First-principles data

Within PET-OMat-S (machine-learned potential), Tl$_2$HfBr$_2$I$_4$ (C2/m) is found to have a unit cell volume (18 atoms) of 755.5 Å³.
Ti$_3$Ni$_4$Al$_2$ (P$\bar{3}$m1) was studied in r2SCAN meta-GGA, where its unit cell volume (Z = 1) equals 116.5 Å³.
NaLaSn$_2$O$_6$ (P4/mmm) was studied in SevenNet-0 (machine-learned potential), where its unit cell volume equals 136.4 Å³ and its number of formula units Z equals 1.
Within MACE-MPA-0 (machine-learned potential), davemaoite (CaSiO$_3$) (Pm$\bar{3}$m) is found to have a unit cell volume of 46.76 Å³ and a number of formula units Z of 1.
Within PET-OMAD-S (machine-learned potential), SnGe3Si8 (C2) is found to have a unit cell volume (Z = 2) of 519.4 Å³ and a volume per atom of 21.64 Å³.
Au$_2$Pd$_2$SnSb (R3m) was studied in PET-OMAD-S (machine-learned potential), where its unit cell volume (hexagonal axes) equals 367.3 Å³ and its number of atoms in the cell equals 18.
Within r2SCAN meta-GGA, Fe$_3$Zn (P2/m) is found to have a unit cell volume of 48.40 Å³ and a number of atoms in the cell of 4.
Within r²SCAN+D3(BJ), ClF$_3$ (Cmc2$_1$) (remark: doubtful: it relaxed to a cell whose proportions differ from the given one's by over 8%) is found to have a unit cell volume (16 atoms) of 235.3 Å³.
InGaAl₂Sb₂As₂ (Cm) was studied in r²SCAN+D3(BJ)-ATM, where its unit cell volume equals 432.4 Å³ and its number of formula units Z equals 2.
Within r²SCAN+SOC, TaWAs2 (Imm2) is found to have a unit cell volume (Z = 4) of 267.7 Å³.
MgZnCl$_4$ (I$\bar{4}$) was studied in r2SCAN meta-GGA, where its unit cell volume equals 327.4 Å³ and its number of formula units Z equals 2.
Within r²SCAN+U, SnMoF6 (P-1) is found to have a unit cell volume (Z = 1) of 131.3 Å³.